With r2SCAN, we obtain for Hf2NbGe [P4/mmm] a formation energy from the elements of -0.36 eV per atom.
With PET-OMat-S (machine-learned potential), we obtain for P substituting for S in Ag2MnGeS4 [I-4] (1 in 16) an energy of substitution of 1.07 eV.
With r²SCAN shifted to the HSE06 gap, we obtain for tetragonal Er2Ba3O5F2 [I4/mmm] (remark: 4f levels left out) a direct absorption onset at α = 1 μm⁻¹ of 5.44 eV, a calculated E_onset − E_g of 0.23 eV, a direct absorption onset at α = 10 μm⁻¹ of 6.42 eV, a direct-transition absorption coefficient α(589 nm) of 0.00 per μm and a η_max of an ideal 0.5 μm thick solar cell (direct transitions only) of 0.0 %.
With r2SCAN, we obtain for a neutral N vacancy in ScAlN2 [Pmc21] (site 2a at 0 0.18 0.56, N-rich) an unrelaxed defect formation energy of 4.91 eV and a ΔM_net of 1 μ_B.
With HSE06, we obtain for tetragonal Ca11Si4O18S(101) surface [I4/mmm] (top layer Ca, then 2 O, from the bulk band edges) a valence band maximum below the vacuum level of 5.90 eV.
With SevenNet-0 (machine-learned potential), we obtain for an oxygen-on-sulfur substitution (O_S) (site 2 of 4) in trigonal Hf4S4SeTe3 [P3m1] (1 out of 12) (remark: doubtful: it includes the strain energy of another functional's geometry) an energy of substitution of -2.40 eV.
With r2SCAN, we obtain for tetragonal Ni2MgSi2 [I4/mmm] an absolute value of eQV_zz/h at the nickel nucleus of 0.315 MHz, a Ni NQR frequency ν_NQR (highest line) of 0.157 MHz, a V_zz(Si) of -0.73 ×10²¹ V/m² and a silicon electric field gradient (EFG) asymmetry parameter of 0.00.
With r²SCAN+rVV10, we obtain for monoclinic Ag2Y2Te3Se [Cm] a mean Bader charge on silver atoms of 0.15 e, a mean Bader charge on yttrium atoms of 1.89 e, a mean Bader charge on tellurium atoms of -0.97 e and a mean Bader charge on selenium atoms of -1.17 e.
With r2SCAN, we obtain for orthorhombic RhNi2La2 [Immm] (remark: elastically unstable) a crystal density of 8.46 g cm⁻³.
With r²SCAN+rVV10, we obtain for monoclinic C4H2CuN2O2 [C2/c] an electron affinity of the monolayer of 4.44 eV, a monolayer thickness between outermost atomic centers of 6.40 Å, a basal spacing of the crystal of 7.40 Å and a closest atomic contact between neighboring layers of 2.33 Å.
With r²SCAN+U, we obtain for monoclinic Mn2HgCuO6 [C2/m] an absolute value of eQV_zz/h at the manganese nucleus of 25.1 MHz and a Mn NQR frequency ν_NQR (highest line) of 7.06 MHz.
With TM, we obtain for orthorhombic AgTa3 [Cmmm] an average DOS within approximately ±0.2 eV of the Fermi level of 0.837 states/eV per atom and a mean Fermi speed of 3.833 10⁵ m/s.
Calculations on tetragonal Rh3MnHf4 [P4/mmm] with r2SCAN yield an elastic modulus c11 of 260 GPa, an elastic modulus c12 of 165 GPa, an elastic modulus c13 of 131 GPa, an elastic modulus c33 of 308 GPa, an elastic modulus c44 of 60.7 GPa and an elastic modulus c66 of 67.8 GPa.
With PET-OMat-S (machine-learned potential), we obtain for hexagonal Hf7P3 [P63mc] a lowest zone-center optical phonon frequency (negative if imaginary) of 38.77 cm-1.
With SevenNet-0 (machine-learned potential), we obtain for rhombohedral MoNbVP3 [R3] (biaxially strained by -0.8% in the (0001) plane) (remark: without LO-TO splitting) a highest Γ-point phonon frequency of 329 cm-1.
Calculations on hexagonal SnZnLa(0001) surface [P63/mmc] (top layer La, then Zn) with r2SCAN yield a work function of 3.00 eV.
Calculations on rhombohedral Sn4Rh3 [R-3m] with PBEsol yield an a-axis length of 4.532 Å, a cell parameter along the c axis of 21.99 Å, a crystal density of 9.980 g cm⁻³ and an average nearest-neighbour interatomic distance of 2.729 Å.
With r2SCAN, we obtain for hexagonal IrAuS2 [P63/mmc] a shear modulus of 40.4 GPa, a modulus of elasticity of 110 GPa, a Poisson's coefficient ν of 0.36, a crystal density of 9.79 g cm⁻³, a bulk modulus under hydrostatic loading of 123 GPa and a universal anisotropy index A^U of 2.1.
With HSE06, we obtain for monoclinic Ti3PbO7 [P21/m] a volume per atom of 12.1 Å^3/atom.
With r2SCAN, we obtain for SrLaCu4 [Pmmm] an elastic modulus c11 of 70.5 GPa, an elastic modulus c12 of 44.9 GPa, an elastic modulus c13 of 42.9 GPa, an elastic modulus c22 of 94.2 GPa, an elastic modulus c23 of 62.1 GPa and an elastic modulus c33 of 94.7 GPa.
With r2SCAN, we obtain for Sc5Ni4In [P4/mmm] a shear modulus of 46.5 GPa, a modulus of elasticity of 121 GPa, a Poisson's coefficient ν of 0.30, a crystal density of 5.63 g cm⁻³, a bulk modulus under hydrostatic loading of 102 GPa and a universal anisotropy index A^U of 0.06.
With r²SCAN shifted to the HSE06 gap, we obtain for WO3 [Pbcn] a RI at 589 nm (along a) of 2.47, a n_b(589 nm) of 2.31 and a c-axis refractive index at 589 nm of 2.36. In experiments on WO3 (P21/c), the refractive index is 2.3 and the refractive index is 2.5 (single crystal, 298 K, mean of principal indices, modified Chaulnes method).
With r2SCAN, we obtain for rhombohedral sodium metaborate (NaBO2) [R-3c] a shear modulus of 23 GPa and a modulus of elasticity of 60 GPa.
With r2SCAN, we obtain for Zn4GaAl [F-43m] a partial DOS of Zn 3d states at E_F per eV and Zn atom of 0.013, a partial DOS of Ga 4s states at E_F per eV and Ga atom of 0.13, a partial DOS of Ga 4p states at E_F per eV and Ga atom of 0.33 and a partial DOS of Al 3p states at E_F per eV and Al atom of 0.31.